We ran r2SCAN on tetragonal Mg₄Pt₅In (space group No. 123) and found that its plasma energy is 6.45 eV, its rms electron group velocity at EF is 10.2 ×10⁵ m/s, its ρ·λ is 13.4 ×10⁻¹⁶ Ω m², its lowest plasma frequency ωp is 6.10 eV, its plasma frequency along the direction where it is highest is 7.09 eV and its ρλ product along the best axis is 11.6 ×10⁻¹⁶ Ω m².
When an In–O defect pair (In_Ga–O_As) in GaAs is calculated with HSE06, the trap level Et − Ev (1+/1−) is 0.86 eV and the trap depth Ec − Et (1+/1−) is 0.49 eV.
We ran r2SCAN+rVV10 on monoclinic TaSe₃ (space group No. 11) and found that its elastic stiffness C46 is 18.8 GPa.
We ran r2SCAN on tetragonal Zr₄InGe (space group No. 124) and found that its plasma energy is 3.21 eV, its rms electron group velocity at EF is 3.30 ×10⁵ m/s, its ρ·λ is 17.0 ×10⁻¹⁶ Ω m², its lowest plasma frequency ωp is 2.89 eV, its plasma frequency along the direction where it is highest is 3.78 eV and its ρλ product along the best axis is 13.7 ×10⁻¹⁶ Ω m².
We ran HSE06 on AgGa16Sn7O32 (space group Cm) and found that its theoretical bandgap energy is 1.40 eV.
We ran r2SCAN on orthorhombic Zr₃CoSi₂ (space group No. 62) and found that its nearest-neighbour bond length d(Co–Si) is 2.31 angstrom, its nearest-neighbour bond length d(Zr–Co) is 2.59 angstrom and its nearest-neighbour bond length d(Zr–Si) is 2.76 angstrom.
We ran r2SCAN+rVV10 on BaCaMgBi2 (space group Cmc21) and found that its theoretical direct gap Eg^dir is 0.76 eV.
We ran r2SCAN on monoclinic KAu(IO₃)₄ (space group No. 5) (at 300 K) and found that its cutoff frequency for 50% of the phonon heat transport in 100 nm grains is 32 cm^-1 and its cutoff frequency for 90% of the phonon heat transport in 100 nm grains is 262 cm^-1.
We ran HSE06+D3 on trigonal In₂AsSe (space group No. 164) and found that its theoretical bandgap energy is 0.44 eV.
We ran r2SCAN+rVV10 on Fm-3m YSe(100) on R-3m RbSmSe2(10-11) (remark: this method failed a lab check: work of separation) and found that its work of separation is 0.46 J m⁻².
We ran r2SCAN+rVV10 on monoclinic RbHf₂Br₉ (space group No. 13) and found that its Rb phonon band center is 45 cm^-1, its Hf phonon band center is 121 cm^-1 and its Br phonon band center is 111 cm^-1.
When tetragonal CaRh₄Sb₂ (space group No. 136) is calculated with r2SCAN, the per-atom electron population of the occupied Rh(4d) states is 8.5, the barycentre of the filled part of the Rh 4d band referenced to the Fermi energy is -2.59 eV, the per-atom electron population of the occupied Sb(5s) states is 1.5, the barycentre of the filled part of the Sb 5s band referenced to the Fermi energy is -10.63 eV, the per-atom electron population of the occupied Sb(5p) states is 3.4 and the barycentre of the filled part of the Sb 5p band referenced to the Fermi energy is -4.25 eV.
When monoclinic Na₂GaCrO₄ (space group No. 10) is calculated with r2SCAN+U, the me*[010] is 1.1 mₑ, the electron mass 2° off the a-axis is 1.2 mₑ and the electron effective mass along a direction 2° from the reciprocal axis c* is 8.2 mₑ.
We ran r2SCAN on YPdGe3 (space group P2/m) and found that its theoretical bandgap energy is 0.00 eV.
When trigonal ScAuS₂ (space group No. 156) is calculated with PET-MAD-S 1.6 (machine-learned potential), the frequency of the lowest Γ-point optical mode (negative values denote imaginary frequencies) is -72.99 cm^-1.
We ran r2SCAN on triclinic Ca₄Ti₃SnSi₄O₂₀ (space group No. 2) and found that its hole effective mass mh* at 6° to the [110] axis is 2.5 mₑ, its hole effective mass at 19° from the c* axis is 6.7 mₑ and its hole effective mass mh* at 18° to the [11̄0] axis is 16 mₑ.